HSE gives CsMgAuS$_{2}$ (space group #67) a calculated E$_{g}$ of 2.9 eV.
HSE predicts that KMnHP$_{3}$O$_{10}$ (space group #15) has a calculated E$_{g}$ of 2.6 eV.